Computed values

At the r²SCAN level, the (100) surface of Pt3Si2 (space group Cmcm) shows a γ_surf of 1.28 J m⁻².
At the r2SCAN+SOC level, the (110) face of tetragonal YScAuAg (space group P4mm) (thickness t = 7.3 Å) shows a γ_surf of 1.15 J m⁻².